Calculated properties

With DFT (r2SCAN), we obtain for Ba2Mg(BO3)2 (space group R-3m) a magnetic moment per formula unit of 0.00 μB.
Calculations on Y3Mn2In3 (space group P-62m) with DFT (r2SCAN) (remark: another spin order may be lower) yield a magnetic moment of 6.83 μB per formula unit.
With r2SCAN+U, we obtain for FeBa2KGe2O8 (space group P-3m1) a magnetic moment of 0.00 μB per formula unit.
Calculations on AlNiGe2 (space group I4/mmm) with DFT (r2SCAN) yield a magnetic moment of 0.00 μB per formula unit.
With r2SCANh, we obtain for BeHg4Se5 (space group I-4) a magnetic moment of 0.00 μB per formula unit.
With r2SCAN+rVV10, we obtain for BiSb2AsO6 (space group P21) a net magnetic moment of 0.00 μB per formula unit.
Calculations on NbC8 (space group P6/mmm) with DFT-LDA yield a net magnetic moment of 0.00 μB per formula unit.
With DFT (r2SCAN), we obtain for Mg2I2O9 (space group Cm) a net magnetic moment of 0.00 μB/formula unit.
With r2SCAN+rVV10, we obtain for Cu2SeS4 (space group P21) a net moment per formula unit of 0.00 μB.
With r2SCANh, we obtain for Ta16Ca7PoO48 (space group Fmm2) a net moment of 0.00 μB/formula unit.
With DFT (r2SCAN), we obtain for Ta4VN5 (space group P-6m2) a magnetic moment per formula unit of 0.00 μB.
With DFT (r2SCAN), we obtain for Zn4Ta2N (space group P3) a net moment per formula unit of 0.00 μB.
With DFT (PBE), we obtain for corundum-type V2O3 (space group R-3c) (remark: other calculations of this phase find no net moment) a net magnetic moment of 2.25 μB per formula unit.
With r2SCANh, we obtain for Al26MgAs26Te (space group F-43m) a total spin moment per formula unit of 0.00 μB.
Calculations on CoScSi2 (space group Cmcm) with DFT (r2SCAN) yield a net magnetic moment per f.u. of 0.00 μB.
With DFT (PBEsol), we obtain for Ag2Pt3P (space group P4332) a net moment of 0.00 μB/formula unit.
With DFT (PBE), we obtain for AgPtMg2 (space group Fm-3m) a total magnetic moment of 0.00 μB per formula unit.
With DFT (r2SCAN), we obtain for Ni2BaSi2O8 (space group P-3m1) a magnetic moment per formula unit of 0.00 μB.
With DFT-LDA, we obtain for ThFe2 (space group Fd-3m) a net moment per formula unit of 3.07 μB.
With HSEsol, we obtain for silver cadmium iodide (Ag2CdI4) (space group I-42m) a magnetic moment per formula unit of 0.00 μB.
With DFT (r2SCAN), we obtain for Ni2Pd2PtFe (space group C2) (remark: another spin order may be lower) a total magnetic moment of 5.77 μB/formula unit.
Calculations on Fe3Co3Si2 (space group P-4m2) with DFT (r2SCAN) yield a magnetic moment per formula unit of 11.01 μB.
Calculations on PtNiF6 (space group R-3) with LAK yield a magnetic moment of 2.00 μB/formula unit.
With rev-vdW-DF2, we obtain for CsNa3O2 (space group R-3m) a total magnetic moment of 0.00 μB/formula unit.
With DFT (PBEsol), we obtain for PtCo2Fe3 (space group P2/m) (remark: another spin order may be lower) a total spin moment of 11.83 μB/formula unit.
Calculations on InSb2Se4I (space group C2/m) with DFT (r2SCAN) yield a total magnetic moment of 0.00 μB per formula unit.
With RPBE, we obtain for CoCdO2 (space group P4/mmm) (remark: not the ground state) a magnetic moment of 3.00 μB/formula unit.
With r2SCAN+rVV10, we obtain for HfS2 (space group Pa-3) a net magnetic moment of 0.00 μB/formula unit.
Calculations on Al4CuCo3 (space group Im-3m) with DFT (r2SCAN) (remark: the magnetic order is undecided) yield a magnetic moment of 2.01 μB per formula unit.
With HSE06+D3, we obtain for MoWSe2S2 (space group Pmma) a total magnetic moment of 0.00 μB per formula unit.
Calculations on titanium sesquisulfide (Ti2S3) (space group R3m) with vdW-DF3-opt2 (remark: the magnetic order is undecided) yield a total magnetic moment of 1.29 μB per formula unit.
With r2SCAN+U, we obtain for ThCoF6 (space group R-3) a total spin moment of 3.00 μB per formula unit.